DFT results

[r2SCAN+D4] Sb4O4SeS [Pm]: volume of the conventional unit cell = 223.7 Å³, number of atoms in the cell = 10
[hybrid DFT (HSE06)] Hf-Rh compound HfRh₃ [Pm-3m]: unit cell volume (4 atoms) = 59.48 Å³, volume per atom = 14.87 Å³
[r2SCAN+rVV10] Tl2AgFeF6 [Fm-3m]: unit cell volume (40 atoms) = 633.2 Å³
[DFT-PBEsol] Lu-Pt-In compound Lu₂Pt₂In [P4/mbm]: cell volume V (Z = 2) = 203.7 Å³
[DFT (r2SCAN)] Cd3Be2O5 [I4/mmm]: unit-cell volume (20 atoms) = 205.4 Å³
[DFT (r2SCAN)] chromium diarsenide [P6₃/mmc]: unit-cell volume (6 atoms) = 103.1 Å³, volume per atom = 17.19 Å³
[GFN1-xTB (tight binding)] Ga4AlAs5 [I-4]: volume of the unit cell = 470.8 Å³, number of formula units Z = 2
[HSEsol] Mg₇HgCd₈Te₄Se₁₂ [P1]: cell volume = 912.6 Å³, number of formula units Z = 1
[DFT-PBEsol] Na2AgSn [F-43m]: cell volume = 347.4 Å³, number of atoms in the cell = 16
[DFT (r2SCAN)] LiMgBN₂ [I-4m2]: unit cell volume = 125.9 Å³, number of atoms in the cell = 10, volume per atom = 12.59 Å³
[DFT (r2SCAN)] CsLaMo2O8 [P-3m1]: unit cell volume (Z = 1) = 273.7 Å³
[DFT-PBE] Co-Ni-Sn compound CoNiSn₂ [P4/mmm]: unit cell volume = 64.02 Å³, number of formula units Z = 1, volume per atom = 16.01 Å³